Computed values

We ran r²SCAN with HSE06 band edges on Li substituting for Be (LiBe) in BeMgO2 in Pna21 (remark: further charges may be stable) and found that its number of unpaired spins in charge state 0 is 1 and its number of unpaired spins in charge state -1 is 0.00.